DFT results

r²SCAN gives the Cr₃NiSi₄ (3-1-21) surface [R3] a surface energy γ of 1.79 J/m2. r²SCAN predicts that the (100) surface of Y3Ru [Pnma] (ending in 2 Y over Ru) has a surface energy γ of 1.18 J/m2. r²SCAN+rVV10 predicts that the Be₄As₂S (103) surface [P4₂/nmc] has a surface energy γ of 0.79 J/m2. r²SCAN predicts that the PdGaO₂ (11-20) surface [R-3m] (slab thickness = 7.3 Å) has a surface energy γ of 1.41 J/m2. r²SCAN predicts that the MnFe₂PtB₂ (116) surface [I4₁md] has a surface energy γ of 2.07 J/m2. r²SCAN+D4 gives the ZrAs₃ (001) surface [Pnma] a surface energy γ of 0.20 J/m2. r²SCAN gives the (010) surface of KMg2Au3 [Cmcm] a surface energy γ of 0.65 J/m2. r²SCAN gives the Y₂Cu₃Zn₁₄ (0001) surface [R-3m] (differently terminated) a surface energy γ of 1.39 J/m2. r²SCAN predicts that the Sr₂AlRhO₆ (111) surface [Fm-3m] has a surface energy γ of 1.53 J/m2. r²SCAN predicts that the La₂Rh₃Sn₅ (110) surface [Ibam] (top layer half a plane of Rh, then Sn) has a surface energy γ of 1.15 J/m2. r²SCAN+rVV10 predicts that the CdInSbTe (122) surface [Pmn2₁] has a surface energy γ of 0.46 J/m2. r²SCAN gives the LiNiSi (011) surface [Pnma] (spin-paired calculation) a surface energy γ of 1.08 J/m2.